DFT results

With r2SCAN, we obtain for Sr3LaAl3TaO12 (Cmmm) a hull distance of 41 meV atom⁻¹, a cohesion energy of 6.39 eV atom⁻¹, a N(EF) of 0.27 per eV per atom, a Sommerfeld constant without mass enhancement of 12.8 mJ/(mol K²), a volumetric mass density of 6.22 g/cc and a formation energy per atom including spin-orbit coupling of -3.288 eV atom⁻¹.

With r2SCAN, we obtain for La4InN (Cmcm) a hull distance of 93 meV atom⁻¹, a cohesion energy of 4.59 eV atom⁻¹, a N(EF) of 0.75 per eV per atom, a Sommerfeld constant without mass enhancement of 10.56 mJ/(mol K²) and a volumetric mass density of 6.52 g/cc.

With r2SCAN, we obtain for Zr6C4As (Cmcm) a hull distance of 0.0 meV atom⁻¹, a cohesion energy of 7.20 eV atom⁻¹, a N(EF) of 0.18 per eV per atom, a Sommerfeld constant without mass enhancement of 4.5 mJ/(mol K²) and a volumetric mass density of 6.68 g/cc.

Calculations on Ca28Al11 (Imm2) with r2SCAN yield a hull distance of 9 meV atom⁻¹, a cohesion energy of 2.69 eV atom⁻¹, a N(EF) of 0.20 per eV per atom, a Sommerfeld constant without mass enhancement of 18.3 mJ/(mol K²) and a volumetric mass density of 1.86 g/cc.

With r2SCAN, we obtain for SrMgPdCu (R3m) a hull distance of 51 meV atom⁻¹, a cohesion energy of 3.23 eV atom⁻¹, a N(EF) of 0.39 per eV per atom, a Sommerfeld constant without mass enhancement of 3.68 mJ/(mol K²) and a volumetric mass density of 5.04 g/cc.

Calculations on Nb4MoRh (P2/m) with r2SCAN yield a hull distance of 38 meV atom⁻¹, a cohesion energy of 6.35 eV atom⁻¹, a N(EF) of 0.78 per eV per atom, a Sommerfeld constant without mass enhancement of 11.10 mJ/(mol K²) and a volumetric mass density of 9.39 g/cc.

Calculations on Rh2PtIn (P4/mmm) with r2SCAN yield a hull distance of 43 meV atom⁻¹, a cohesion energy of 5.03 eV atom⁻¹, a N(EF) of 0.68 per eV per atom, a Sommerfeld constant without mass enhancement of 6.44 mJ/(mol K²), a volumetric mass density of 13.86 g/cc and a formation energy per atom including spin-orbit coupling of -0.279 eV atom⁻¹.

With r²SCAN+rVV10, we obtain for Ta2NbS6 (C2/m) a hull distance of 20 meV atom⁻¹, a cohesion energy of 5.85 eV atom⁻¹, a N(EF) of 0.39 per eV per atom, a Sommerfeld constant without mass enhancement of 8.19 mJ/(mol K²), a volumetric mass density of 5.96 g/cc and a formation energy per atom including spin-orbit coupling of -1.191 eV atom⁻¹.

Calculations on HfZr2Ni4As4 (Pm) with r2SCAN yield a hull distance of 32 meV atom⁻¹, a cohesion energy of 5.18 eV atom⁻¹, a N(EF) of 0.18 per eV per atom, a Sommerfeld constant without mass enhancement of 4.7 mJ/(mol K²), a volumetric mass density of 8.44 g/cc and a formation energy per atom including spin-orbit coupling of -0.831 eV atom⁻¹.

Calculations on Sc3Ni4Ge4 (Immm) with r2SCAN yield a hull distance of 0.0 meV atom⁻¹, a cohesion energy of 4.97 eV atom⁻¹, a N(EF) of 0.46 per eV per atom, a Sommerfeld constant without mass enhancement of 12.0 mJ/(mol K²) and a volumetric mass density of 6.68 g/cc.

Calculations on Ta3Nb6Mo (P21/m) with r2SCAN yield a hull distance of 22 meV atom⁻¹, a cohesion energy of 6.84 eV atom⁻¹, a N(EF) of 1.16 per eV per atom, a Sommerfeld constant without mass enhancement of 27.4 mJ/(mol K²), a volumetric mass density of 11.19 g/cc and a formation energy per atom including spin-orbit coupling of -0.030 eV atom⁻¹.

Calculations on VFe4Pd5 (P4/mmm) with r2SCAN yield a hull distance of 57 meV atom⁻¹, a cohesion energy of 4.51 eV atom⁻¹, a N(EF) of 0.70 per eV per atom, a Sommerfeld constant without mass enhancement of 16.6 mJ/(mol K²) and a volumetric mass density of 9.75 g/cc.

With r2SCAN, we obtain for ScZrIrAg (F-43m) a hull distance of 96 meV atom⁻¹, a cohesion energy of 5.51 eV atom⁻¹, a N(EF) of 0.78 per eV per atom, a Sommerfeld constant without mass enhancement of 7.36 mJ/(mol K²), a volumetric mass density of 9.83 g/cc and a formation energy per atom including spin-orbit coupling of -0.581 eV atom⁻¹.

With r2SCAN, we obtain for LaMgCoAl2 (P4/mmm) a hull distance of 109 meV atom⁻¹, a cohesion energy of 3.83 eV atom⁻¹, a N(EF) of 0.18 per eV per atom, a Sommerfeld constant without mass enhancement of 2.10 mJ/(mol K²) and a volumetric mass density of 4.57 g/cc.

With r2SCAN, we obtain for Hf2NiPd (C2/m) a hull distance of 0.0 meV atom⁻¹, a cohesion energy of 5.97 eV atom⁻¹, a N(EF) of 0.53 per eV per atom, a Sommerfeld constant without mass enhancement of 5.00 mJ/(mol K²), a volumetric mass density of 12.56 g/cc and a formation energy per atom including spin-orbit coupling of -0.607 eV atom⁻¹.

With r²SCAN+rVV10, we obtain for Mn5Te8 (C2/m) a hull distance of 10 meV atom⁻¹, a cohesion energy of 3.32 eV atom⁻¹, a N(EF) of 0.37 per eV per atom, a Sommerfeld constant without mass enhancement of 11.4 mJ/(mol K²), a volumetric mass density of 6.38 g/cc and a formation energy per atom including spin-orbit coupling of -0.447 eV atom⁻¹.